[r2SCAN] Y3Co4Ge4 (I-43m): formation energy = -0.56 eV per atom
[PBEsol] Ba2La2O2Se2S (C2/m): formation energy = -2.55 eV per atom
[r2SCAN+U] K3UCl7 (Cm): formation energy = -2.19 eV per atom
[r2SCAN+rVV10] Cs6SBr4 (R-3c): formation energy = -1.78 eV per atom
[r2SCAN+rVV10] Rb3PuCl6 (P21/c): formation energy = -2.40 eV per atom
[rev-vdW-DF2] MoSn3Te8 (P3m1): formation energy = -0.03 eV per atom
[r2SCAN] Pa2GeAs3 (P-4m2): formation energy = -0.97 eV per atom
[MS-PBEl] CoAsS4 (C2/m) (remark: doubtful: it includes the strain energy of another functional's geometry): formation energy = -0.18 eV per atom
[r2SCAN] FeCo4Sn5 (P4/mmm): formation energy = 0.30 eV per atom
[r2SCAN] La2CuAl3 (P63/mmc): formation energy = -0.44 eV per atom
[r2SCAN] KTc(PO4)2 (R-3): formation energy = -2.14 eV per atom
[r2SCAN] Cd6BeNiCr16S32 (Cm): formation energy = -0.99 eV per atom
[r2SCAN] TlPu2S6 (Immm): formation energy = -1.36 eV per atom
[r2SCAN] ZnAl2SeTe3 (P1): formation energy = -0.67 eV per atom
[r2SCAN] V4CAs2N (P-3m1): formation energy = -0.73 eV per atom
[r2SCAN+U] AcCoNbO6 (C2): formation energy = -2.59 eV per atom
[r2SCANh] SrBi2Te4 (R-3m): formation energy = -0.75 eV per atom
[optB88-vdW] Na3Cu2AuC6 (C2/m): formation energy = 0.26 eV per atom
[r2SCAN+U] Na3Ni3AsO8 (P-1): formation energy = -1.48 eV per atom
[r2SCAN+rVV10] La4IrTe2Se (P2/m): formation energy = -1.69 eV per atom
[HSE06] ordered Sr0.5Ca0.5CdSn (P3m1): formation energy = -0.57 eV per atom
[optB86b-vdW] La2AlPtGe2 (Pc) (remark: doubtful: it includes the strain energy of another functional's geometry): formation energy = -0.91 eV per atom
[MACE-MPA-0 (machine-learned potential)] CaMgZn2Al2 (P-3m1): formation energy = -0.20 eV per atom
[PBEsol] W6PtNi (P4/mmm): formation energy = 0.08 eV per atom
[r2SCAN] HfPtCuAl (F-43m): formation energy = -0.79 eV per atom
[rev-vdW-DF2] Ti2VMoS8 (Pmm2): formation energy = -1.16 eV per atom
[r2SCAN] Ho3ONSe2 (C2/m): formation energy = -2.62 eV per atom
[r2SCAN+U] BiNiNpO6 (P-31c): formation energy = -2.02 eV per atom
[r2SCAN+D4] ScSbSe3 (P21/m): formation energy = -1.11 eV per atom
[r2SCAN] Hf3Zr2Co2 (C2/m): formation energy = -0.18 eV per atom
[SevenNet-0 (machine-learned potential)] LiAg3Ge2O6 (P21): formation energy = -1.14 eV per atom
[r2SCAN] V2Ni2Ga (Cmmm): formation energy = -0.24 eV per atom